Computed values

When orthorhombic RhAuCu<sub>4</sub> [Pmmm, No. 47] ((001)-plane biaxial strain: +1.5%) is calculated with PET-OMAD-S (machine-learned potential), the strain energy E<sub>s</sub> is 3.204 meV/atom and the mean in-plane normal stress in the tension-positive convention is 2.696 GPa.

When orthorhombic Rb<sub>2</sub>MnBr<sub>4</sub> [Fmmm, No. 69] (+1% strain applied along the [001] axis) is calculated with SevenNet-l3i5 (machine-learned potential), the strain energy E<sub>s</sub> is 0.271 meV/atom and the uniaxial stress σ (positive in tension) is 0.239 GPa.

When monoclinic ordered GaSc<sub>0.5</sub>Al<sub>1.5</sub>N<sub>2</sub>P [Cm, No. 8] ((001)-plane biaxial strain: +1%) is calculated with DFT-r2SCAN, the strain energy E<sub>s</sub> is 1.944 meV/atom and the mean in-plane normal stress in the tension-positive convention is 2.235 GPa.

We ran PET-OMat-S (machine-learned potential) on monoclinic ordered Hf<sub>0.75</sub>Zr<sub>0.25</sub>PdGe [Cm, No. 8] (+1% strain applied along the [100] axis) and found that its strain energy E<sub>s</sub> is 0.729 meV/atom and its uniaxial stress σ (positive in tension) is 1.341 GPa.

When 4H-zinc(II) sulfide (+6.75% [1-100]/[11-20] shear strain) is calculated with MACE-MPA-0+D3(BJ) (machine-learned potential), the strain energy E<sub>s</sub> is 8.103 meV/atom and the σ<sub>shear</sub> is 1.981 GPa.

We ran MACE-MPA-0 (machine-learned potential) on trigonal Ir<sub>2</sub>Ni [P-3m1, No. 164] ((11-20)-plane biaxial strain: -0.75%) and found that its strain energy E<sub>s</sub> is 2.783 meV/atom and its mean in-plane normal stress in the tension-positive convention is -4.462 GPa.

When cubic ZnTe (zinc telluride) [F-43m, No. 216] (-1.2% strain applied along the [001] axis) is calculated with PBEsol+D3(BJ), the strain energy E<sub>s</sub> is 0.431 meV/atom and the uniaxial stress σ (positive in tension) is -0.424 GPa.

We ran MACE-MPA-0 (machine-learned potential) on rhombohedral K<sub>4</sub>CdCl<sub>6</sub> (tetrapotassium cadmium hexachloride) [R-3c, No. 167] ((0001)-plane biaxial strain: +1.5%) and found that its strain energy E<sub>s</sub> is 1.331 meV/atom and its mean in-plane normal stress in the tension-positive convention is 0.456 GPa.

When Ga2Al4P5As [Cm] (+3% biaxial strain in the (001) plane, other dimensions held) is calculated with PET-OMAD-S+D3(BJ) (machine-learned potential), the strain energy E<sub>s</sub> is 20.67 meV/atom and the mean in-plane normal stress in the tension-positive convention is 5.155 GPa.

We ran PET-OMAD-S (machine-learned potential) on CrB-type vanadium monoboride (-1.5% strain applied along the [010] axis) and found that its strain energy E<sub>s</sub> is 3.455 meV/atom and its uniaxial stress σ (positive in tension) is -8.558 GPa.

We ran rVV10 on tetragonal ordered Sc<sub>0.2</sub>Al<sub>0.8</sub>N [I-4m2, No. 119] (-2.25% strain applied along the [100] axis) and found that its strain energy E<sub>s</sub> is 5.220 meV/atom and its uniaxial stress σ (positive in tension) is -6.477 GPa.

When monoclinic Cs<sub>2</sub>Cd<sub>2</sub>SnTe<sub>4</sub> [C2/m, No. 12] (-3% [100] uniaxial strain, lateral dimensions fixed) is calculated with DFT-r2SCAN, the strain energy E<sub>s</sub> is 4.553 meV/atom and the uniaxial stress σ (positive in tension) is -1.291 GPa.

We ran CHGNet 0.3.0 (machine-learned potential) on hexagonal PrNi<sub>5</sub> [P6/mmm, No. 191] ((0001)-plane biaxial strain: +0.8%) and found that its strain energy E<sub>s</sub> is 1.033 meV/atom and its mean in-plane normal stress in the tension-positive convention is 1.400 GPa.

When scheelite-type potassium tetraoxotechnetate(VII) ((001)-plane biaxial strain: +1.6%) is calculated with rSCAN, the strain energy E<sub>s</sub> is 0.729 meV/atom and the mean in-plane normal stress in the tension-positive convention is 0.628 GPa.

When tetragonal TaCoGe [P4/nmm, No. 129] (+0.75% strain applied along the [001] axis) is calculated with SevenNet-l3i5 (machine-learned potential), the strain energy E<sub>s</sub> is 0.397 meV/atom and the uniaxial stress σ (positive in tension) is 1.190 GPa.

When orthorhombic Pb<sub>3</sub>SnSe<sub>3</sub>Te [Amm2, No. 38] ((001)-plane biaxial strain: -1%) is calculated with DFT-PBEsol, the strain energy E<sub>s</sub> is 1.887 meV/atom and the mean in-plane normal stress in the tension-positive convention is -1.036 GPa.

We ran PET-OMat-S (machine-learned potential) on monoclinic La<sub>2</sub>SiO<sub>5</sub> (lanthanum monosilicate) [C2/c, No. 15] ((001)-plane biaxial strain: +1.5%) and found that its strain energy E<sub>s</sub> is 3.407 meV/atom and its mean in-plane normal stress in the tension-positive convention is 2.248 GPa.

When tetragonal Sc<sub>4</sub>CoAg<sub>3</sub> [P4/mmm, No. 123] (+3.6% strain applied along the [001] axis) is calculated with DFT-PBEsol, the strain energy E<sub>s</sub> is 3.480 meV/atom and the uniaxial stress σ (positive in tension) is 1.855 GPa.

When trigonal MgHg<sub>5</sub>Te<sub>6</sub> [P3m1, No. 156] (+1% strain applied along the [11-20] axis) is calculated with SevenNet-l3i5 (machine-learned potential), the strain energy E<sub>s</sub> is 0.335 meV/atom and the uniaxial stress σ (positive in tension) is 0.290 GPa.

We ran DFT-PBEsol on rhombohedral Mg<sub>2</sub>Pb<sub>2</sub>SnS<sub>5</sub> [R3m, No. 160] (+1.2% strain applied along the [0001] axis) and found that its strain energy E<sub>s</sub> is 0.735 meV/atom and its uniaxial stress σ (positive in tension) is 0.901 GPa.

When rhombohedral CdAlSbSe [R3m, No. 160] (under biaxial strain of -3.6% in the (0001) plane, other dimensions fixed) is calculated with DFT (LDA), the strain energy E<sub>s</sub> is 32.27 meV/atom and the mean in-plane normal stress in the tension-positive convention is -5.604 GPa.

We ran SevenNet-0 (machine-learned potential) on orthorhombic Ru<sub>2</sub>Ir<sub>3</sub>Co [Amm2, No. 38] (+2% strain applied along the [100] axis) and found that its strain energy E<sub>s</sub> is 4.118 meV/atom and its uniaxial stress σ (positive in tension) is 4.706 GPa.

We ran EAM (force field) on orthorhombic Ta<sub>3</sub>Mo<sub>5</sub> [Imm2, No. 44] (under biaxial strain of +2% in the (100) plane, other dimensions fixed) and found that its strain energy E<sub>s</sub> is 20.92 meV/atom and its mean in-plane normal stress in the tension-positive convention is 9.723 GPa.

When orthorhombic PdSn<sub>3</sub> [Pmmn, No. 59] ((001)-plane biaxial strain: +0.5%) is calculated with MACE-MPA-0 (machine-learned potential), the strain energy E<sub>s</sub> is 0.231 meV/atom and the mean in-plane normal stress in the tension-positive convention is 0.305 GPa.

When GeTiO4 [Cc] (+2% biaxial strain in the (100) plane) is calculated with DFT-r2SCAN (remark: doubtful: the cells may differ in a second way, such as a distortion that only some of them made, so their differences needn't come from the stated change), the strain energy E<sub>s</sub> is 0.329 meV/atom and the mean in-plane normal stress in the tension-positive convention is 0.133 GPa.

We ran SevenNet-l3i5 (machine-learned potential) on hexagonal Hf<sub>2</sub>GeN [P6<sub>3</sub>/mmc, No. 194] (under biaxial strain of +2.4% in the (0001) plane, other dimensions fixed) and found that its strain energy E<sub>s</sub> is 19.92 meV/atom and its mean in-plane normal stress in the tension-positive convention is 8.331 GPa.

We ran DFT-PBEsol on trigonal AlPbO<sub>3</sub> [P-31m, No. 162] (-1% strain applied along the [11-20] axis) and found that its strain energy E<sub>s</sub> is 0.757 meV/atom and its uniaxial stress σ (positive in tension) is -1.610 GPa.

We ran rev-vdW-DF2 on tetragonal In<sub>2</sub>BP<sub>3</sub> [I-4m2, No. 119] ((001)-plane biaxial strain: -1.2%) and found that its strain energy E<sub>s</sub> is 2.262 meV/atom and its mean in-plane normal stress in the tension-positive convention is -1.480 GPa.

We ran DFT-r2SCAN on cubic boron monoarsenide [F-43m, No. 216] (+1.6% [110] uniaxial strain, lateral dimensions fixed) and found that its strain energy E<sub>s</sub> is 3.495 meV/atom and its uniaxial stress σ (positive in tension) is 5.111 GPa.

When Sc4RhCo2Hg [R-3m] (-1.2% biaxial strain in the (0001) plane) is calculated with MACE-MPA-0 (machine-learned potential), the strain energy E<sub>s</sub> is 2.313 meV/atom and the mean in-plane normal stress in the tension-positive convention is -1.835 GPa.

When rhombohedral Sc<sub>2</sub>PbSnO<sub>6</sub> [R3, No. 146] ((0001)-plane biaxial strain: +2%) is calculated with SG4, the strain energy E<sub>s</sub> is 8.800 meV/atom and the mean in-plane normal stress in the tension-positive convention is 5.666 GPa.

When monoclinic indium digermanate (under biaxial strain of -3.6% in the (100) plane, other dimensions fixed) is calculated with DFT (LDA), the strain energy E<sub>s</sub> is 33.91 meV/atom and the mean in-plane normal stress in the tension-positive convention is -11.94 GPa.